DFT results

formula, symmetry, system, theory, remark, result
Ba₆P₃N, "R3̄, #148", -, r2SCAN+rVV10, -, effective mass of electrons 0.36 m0
AlTe₂I, "I2₁2₁2₁, #24", -, DFT (r2SCAN), -, ΔHf -0.36 eV per atom
PdTeI₂, "P1̄, #2", -, r2SCAN+rVV10, -, calculated Eg (direct) 0.75 eV; calculated band gap including spin-orbit coupling 0.17 eV
(131) Nb₂RuIr₃ surface, "Cmmm, #65", -, DFT (r2SCAN), -, WF 4.96 eV
ordered Hf₀.₂₅Ti₀.₇₅, "P6₃/mmc, #194", "double counting: fixed, bands: r2scan, kelvin: 600", r2SCAN+DMFT at 600 K with a fixed double counting, -, magnetic-ion PDOS normalized to the total DOS at the poorer DMFT gap edge (0 when the gap is absent or determined by a wide band) 0.00 %
MgMnMo2O8, P2, 1 + 1 superlattice, SCAN+rVV10, -, effective mass of electrons 1.41 m0
Mn₂Si₂O₇, "C2/m, #12", -, r2SCAN+U, -, E above hull 56 meV atom⁻¹; crystal density 3.78 g cm⁻³
orthorhombic BiSbSe3, Pnma, "Sb vacancy, in the growth that favours it most", r2SCAN+rVV10 with HSE06 band edges, further charges may be stable, E_form at the VBM (q = +1) 0.50 eV; E_form at the VBM (q = -1) 1.91 eV; E_form at the VBM (q = -3) 3.14 eV
substitutional Be on the Ga site at the Pt(001)/GaAs(001) interface, -, incorporated dose: 0.78x10^14 at/cm2, DFT (r2SCAN), a nearly equal site gives another shift; an idealized interface; this method failed its lab check on Si and Ge, change in n-type Schottky barrier height (doped − undoped) 0.01 eV
YPt₄GaAl₂, "R3̄m, #166", -, DFT (r2SCAN), -, electron occupation of the 4p subshell per gallium atom 2.2; EF-referenced center of mass of the occupied Ga 4p partial DOS -5.45 eV; electron occupation of the 3p subshell per aluminum atom 2.2; EF-referenced center of mass of the occupied Al 3p partial DOS -4.02 eV
YHf2Ir2, I4/mmm, -, DFT (r2SCAN), -, C11 192 GPa; C12 122 GPa; C13 122 GPa; C33 225 GPa; C44 22.9 GPa; C66 64.2 GPa
(101) Au₂Zn₂In surface, "I4/mmm, #139", 10.7 Å thick film, optB88-vdW, doubtful: it includes the strain energy of another functional's geometry, specific surface energy 0.92 J m⁻²